Boltzmann equation in r2SCAN+U gives MgNiO2 (I4_1/amd, no. 141) (temperature: 300) (remark: without scattering by spins) a mean lattice thermal conductivity in r2SCAN+U at 300 K of 37.6 W/(m K) and a lattice thermal conductivity in its worst direction at 300 K by the Boltzmann equation in r2SCAN+U of 35.40 W/(m K).